Calculated properties

BaZn2O3 [Immm], conduction electrons by r2SCAN + spin-orbit coupling -> (S²σ/τ)_max at T = 300 K 2.3 ×10¹⁰ W/(m K² s), (S²σ/τ)_max at T = 600 K 6.4 ×10¹⁰ W/(m K² s), (S²σ/τ)_max at T = 900 K 12 ×10¹⁰ W/(m K² s)
potassium biselenite (KHSeO3) [P-1], positive charge carriers (holes) by HSE06 + spin-orbit coupling -> (S²σ/τ)_max at T = 300 K 12 ×10¹⁰ W/(m K² s), (S²σ/τ)_max at T = 600 K 17 ×10¹⁰ W/(m K² s), (S²σ/τ)_max at T = 900 K 17 ×10¹⁰ W/(m K² s)